With r2SCAN+rVV10, we obtain for Ag3TaSe2S2 (space group Cmm2) an isochoric heat capacity (50 K) of 78.4 J/(mol K), an isochoric heat capacity (100 K) of 131.2 J/(mol K), an isochoric heat capacity (200 K) of 173.6 J/(mol K), an isochoric heat capacity (298 K) of 187.2 J/(mol K), an isochoric heat capacity (600 K) of 196.0 J/(mol K) and an isochoric heat capacity (1000 K) of 198.4 J/(mol K). With r2SCAN, harmonic, we obtain for potassium iodate (KIO3) (space group R3c) a ratio of the lowest phonon gap's upper edge to its lower (1 if there is no gap) by r2SCAN of 1.66, a zero-point energy by r2SCAN of 52.5 meV per atom and a vibrational entropy at 298 K by r2SCAN of 152.0 J/(mol K). When KIO3 (P1) is measured, the standard entropy is 151.5 J/(mol K) (298 K). Calculations on ruthenium metal (Ru) (space group Cmcm) with PBEsol+DMFT yield an electronic heat capacity coefficient γ of 2.173 mJ/(mol K²). In the lab, Ru (P63/mmc) shows a Sommerfeld coefficient of 3.1 mJ/(mol K²). With DFT-r2SCAN, we obtain for Ni10Ga6B (space group P-31m) an energy above hull of 57 meV/atom, a cohesive energy of 4.41 eV/atom, a states at Fermi level of 0.38 per eV per atom, an unenhanced Sommerfeld coefficient of 15.1 mJ/(mol K²) and a density of 8.64 g/cm³.